Simulation summary

Compound	Symmetry	Functional	Intraband plasma frequency ω_p (isotropic average) [eV]	ħω_p,ab [eV]	ω_p ∥ c [eV]	(ρλ)_avg over directions [10⁻¹⁶ Ω m²]	Resistivity–mean free path product in the basal plane [10⁻¹⁶ Ω m²]	ρ_0 × λ (∥ c) [10⁻¹⁶ Ω m²]
RuNi2Al3	P-3m1, no. 164	PBEsol	5.072	5.030	5.156	10.63	10.86	10.19